We ran DFT-PBE on rock-salt LaS [Fm-3m, #225] and found that its unit cell volume (8 atoms) is 203.1 Å³. We ran r2SCAN+rVV10 on Ag3IrBr8 [R-3m, #166] and found that its unit cell volume (hexagonal axes, 36 atoms) is 962.3 Å³. When ZrTa2Mo [P4/mmm, #123] is calculated with hybrid DFT (HSE06), the unit cell volume (4 atoms) is 74.31 Å³. When HfTiSe2Te2 [P2/m] is calculated with HSE06+D3(BJ), the unit cell volume (6 atoms) is 146.4 Å³. We ran DFT-PBEsol on SnGeS4 [I-4] and found that its unit cell volume is 305.1 Å³, its number of formula units Z is 2 and its volume per atom is 25.43 Å³. When SiO2 [Cc] is calculated with PET-OMAD-S (machine-learned potential), the unit cell volume (Z = 8) is 370.6 Å³. We ran r2SCAN+U on beta-CrAsO4 and found that its unit cell volume (Z = 4) is 269.8 Å³ and its volume per atom is 11.24 Å³. We ran DFT-PBE on YZr2Mo6 [P-3m1, #164] and found that its unit cell volume (18 atoms) is 338.9 Å³. We ran hybrid DFT (HSE06) on CaLiAs [I4/mmm] and found that its unit cell volume (Z = 4) is 262.9 Å³ and its volume per atom is 21.91 Å³. We ran DFT (LDA) on ordered Mg0.75Zn0.25O [P-6m2, #187] and found that its unit cell volume (8 atoms) is 85.83 Å³ and its volume per atom is 10.73 Å³. When CoP2 [Pa-3, #205] is calculated with DFT (r2SCAN), the unit cell volume is 158.8 Å³, the number of formula units Z is 4 and the volume per atom is 13.23 Å³. We ran PET-OMat-S (machine-learned potential) on In4C3N [Pm-3m, #221] and found that its unit cell volume (8 atoms) is 109.6 Å³.